Calculated properties

Task: estimate the DFT (PBEsol) result for Ca3CdSn2 (P4/mmm).
Answer: unit-cell volume 162.2 Å³ and number of formula units Z 1

Task: estimate the BEEF-vdW result for PbRhF6 (R-3m).
Answer: cell volume (hexagonal axes) 349.7 Å³ and number of formula units Z 3